DFT results

formula	space group	case	method	work function φ [eV]
DyCoGa<sub>5</sub>	#123	(101) surface plane, top layer Dy, then Ga	r2SCAN	2.92
beta′-TiNi<sub>2</sub>Al	-	(110) surface plane, d<sub>slab</sub> = 8.2 Å	r2SCAN	4.28
alpha-Co<sub>2</sub>Si	-	(100) surface plane	r2SCAN	4.43
AuCoO<sub>2</sub>	#166	(11-20) surface plane, d<sub>slab</sub> = 4.3 Å	r2SCAN	4.96
LaMn2Si2	I4/mmm	(105) surface	r2SCAN	3.46
Ruddlesden–Popper Sr<sub>4</sub>Ru<sub>3</sub>O<sub>10</sub>	#64	(100) surface plane, top layer O, then Sr	r2SCAN	2.00
ZrV<sub>4</sub>Ru<sub>5</sub>	#123	(110) surface plane, d<sub>slab</sub> = 8.4 Å	PBEsol	4.65
MgInCr4Se8	F-43m	(100) surface, ending in In over 2 Se	r2SCAN	4.37